r²SCAN predicts that EuCuSF in P4/nmm, no. 129 has a magnetization M of 1.75 μ_B/atom. r²SCAN gives Cs2Cu(CO3)2 in C2/m, no. 12 a distance to the convex hull of 7 meV/atom, a cohesive energy per atom of 5.00 eV per atom and a ρ of 3.89 g cm⁻³. HISS predicts that ZrPt2Ni in I4/mmm, no. 139 has a bulk elastic modulus of 231 GPa. r²SCAN+U gives NaCa5Ni4O12 in C2, no. 5 a bulk elastic modulus of 126 GPa. r²SCAN+rVV10 gives C8H7BF3K in Pca2_1, no. 29 an absolute value of the nuclear quadrupole coupling constant of boron of 1.79 MHz and a highest B NQR frequency of 0.896 MHz. r²SCAN predicts that La5YMg6 in Cmmm, no. 65 has a saturation magnetization of 0.004 T and a spin polarization of the density of states at the Fermi level of 1 %. r²SCAN predicts that SrPt2Al3 in C2/m, no. 12 has a mean atomic volume of 19.1 Å^3/atom. r²SCAN predicts that HfTiFeIr in F-43m, no. 216 has a magnetization M of 0.24 μ_B/atom. r²SCAN+U gives ZnMn2F6(100) surface in P4_2/mnm, no. 136 (outermost layer 3 F, subsurface ZnMn2) a theoretical band gap at the surface of 3.36 eV. SCAN predicts that LaPd5Al2 in I4/mmm, no. 139 has an electronic density of states near the Fermi level (within about 0.2 eV) of 0.287 states/eV per atom. r²SCAN + SOC predicts that CrGeON in Pmc2_1, no. 26 has a MAE density of 0.22 MJ/m³ and a magnetocrystalline anisotropy energy of 0.065 meV per magnetic atom. r²SCAN+U predicts that Mn2Ti3V(PO4)6 in P1 has a normalized volume derivative of the magnetic moment, (V/M)(dM/dV) of 0.09 and a bulk modulus of 136 GPa.